Simulation summary

formula	symmetry	system	functional	remark	surface energy [J m-2]
MgRuCoGe	F-43m	(110) surface, 18.8 Å film	r2SCAN	-	1.72
(11-1)-oriented monoclinic In₈Ga₁₆AsN₂₃ surface	Pm, No. 6	-	r2SCAN	-	1.51
monoclinic Cu2GeS3	Cc	(13-1) surface	r2SCAN	may be polar	0.46
LiY3MgAs4	P2/m	(001) surface	r2SCAN+rVV10	-	0.71
(10-10)-oriented hexagonal MgCu₃Zn₂ surface	P6₃/mmc, No. 194	film thickness 10.8 Å	optPBE-vdW	doubtful: it includes the strain energy of another functional's geometry	1.38
(10-11)-oriented hexagonal ScPtCd surface	P-62m, No. 189	-	r2SCAN	-	1.16
(010)-oriented orthorhombic MgPdGa surface	Pnma, No. 62	film thickness 4.2 Å	r2SCAN+SOC	doubtful: it includes the strain energy of another functional's geometry	1.17
(101)-oriented tetragonal Hf₃Si surface	I4/mmm, No. 139	outermost layer half a layer of Si, subsurface Hf	r2SCAN	-	1.81